Computed values

With PBE, we obtain for W₃Ti₂ in Fmmm a volume of the unit cell of 329.0 Å³ and a number of formula units Z of 4.
With r2SCAN+rVV10, we obtain for AlSbO₃ in R3m a conventional cell volume (hexagonal axes, 15 atoms) of 169.0 Å³.
Calculations on HfVZrCrN₄ in Pmm2 with HSE06 yield a volume of the unit cell (Z = 1) of 84.82 Å³.
With PBE, we obtain for B2 MgAu in Pm-3m a volume of the conventional unit cell of 36.15 Å³, a number of atoms in the cell of 2 and a volume per atom of 18.08 Å³.
Calculations on In2AlAs3 in P-3m1 with PBEsol yield a unit cell volume of 126.5 Å³, a number of atoms in the cell of 6 and a volume per atom of 21.09 Å³.
With r2SCAN+rVV10, we obtain for C₁₁H₁₂NO₅P in P2₁ a volume of the conventional unit cell (Z = 2) of 558.6 Å³.
Calculations on ordered Hg₀.₅Zn₀.₅S in P3m1 with PBEsol yield a cell volume (12 atoms) of 265.4 Å³.
Calculations on CsCd2Cl5 in Cmcm with r2SCAN+rVV10 yield a unit cell volume of 880.6 Å³, a number of formula units Z of 4 and a volume per atom of 27.52 Å³.
With PBEsol, we obtain for CaZrIrAl in F-43m a volume of the conventional unit cell of 283.9 Å³ and a number of atoms in the cell of 16.
Calculations on Ba2MnB2O6 in R-3m with PBEsol (remark: not the ground state) yield a conventional cell volume (hexagonal axes) of 414.4 Å³ and a number of atoms in the cell of 33.
With r2SCAN+rVV10, we obtain for Rb₂ReS₄ in Pnma a unit cell volume (Z = 4) of 810.9 Å³.
Calculations on Ca₂P₂S₆ in P2₁/c with r2SCAN yield a cell volume of 443.8 Å³ and a number of atoms in the cell of 20.
With r2SCAN, we obtain for KLiCu₂Br₄ in I222 a cell volume (16 atoms) of 445.5 Å³ and a volume per atom of 27.84 Å³.
With r2SCAN, we obtain for Eu₂ZnH₄Br₂ in C2 a unit cell volume of 318.6 Å³, a number of atoms in the cell of 18 and a volume per atom of 17.70 Å³.
Calculations on AcNiGe in P4/nmm with PBEsol yield a cell volume (Z = 2) of 130.7 Å³.
With vdW-DF-C09, we obtain for Zr₃NiPdCuAl₃ in P-6 a cell volume V (Z = 1) of 148.2 Å³.
Calculations on CeHgSn in P6₃mc with SevenNet-l3i5 (machine-learned potential) yield a unit cell volume (Z = 2) of 167.5 Å³ and a volume per atom of 27.91 Å³.
Calculations on TaTiCo6 in I4mm with EAM (force field) yield a volume of the conventional unit cell of 199.7 Å³ and a number of atoms in the cell of 16.
With PW91, we obtain for ZrTaGe₂ in P4/mmm a conventional cell volume (4 atoms) of 76.79 Å³.
Calculations on Ba₂ZrTiO₆ in P4mm with MACE-MPA-0+D3(BJ) (machine-learned potential) yield a cell volume V of 140.5 Å³ and a number of formula units Z of 1.
Calculations on Nb7Si in I4/mmm with GFN1-xTB (tight binding) yield a cell volume (16 atoms) of 295.6 Å³ and a volume per atom of 18.47 Å³.
Calculations on Hg₂Sn₂As₃Sb in C2 with PBEsol yield a cell volume V of 473.3 Å³ and a number of formula units Z of 2.
With r2SCAN+U, we obtain for NbMo₂F₉ in P-3m1 a unit cell volume (12 atoms) of 210.4 Å³ and a volume per atom of 17.53 Å³.
With MS2, we obtain for WMoNi₂ in P4/mmm a unit-cell volume of 51.50 Å³ and a number of formula units Z of 1.
With PBEsol, we obtain for L12 NbRu₃ a unit cell volume of 57.07 Å³ and a number of formula units Z of 1.
With r2SCAN, we obtain for DyAl₂Si₂ in P-3m1 a volume of the conventional unit cell (Z = 1) of 99.40 Å³.
Calculations on Ba₂AlRuO₆ in Fm-3m with r2SCAN yield a unit cell volume of 492.0 Å³ and a number of atoms in the cell of 40.
With PBEsol, we obtain for simple cubic Sb a unit cell volume (1 atom) of 28.70 Å³ and a volume per atom of 28.70 Å³.
With PBEsol, we obtain for VWHf₂C₄ in R-3m a conventional cell volume (hexagonal axes) of 258.2 Å³ and a number of formula units Z of 3.
With HSE06, we obtain for Cd2Zn2SeTe3 in Fmm2 a unit cell volume of 972.9 Å³, a number of atoms in the cell of 32 and a volume per atom of 30.40 Å³.
Calculations on vacancy-ordered double perovskite K₂TiCl₆ in Fm-3m with r2SCAN+rVV10 yield a unit cell volume (36 atoms) of 908.3 Å³.
Calculations on CoBeB in P-62m with r2SCAN yield a volume of the conventional unit cell of 67.41 Å³ and a number of atoms in the cell of 9.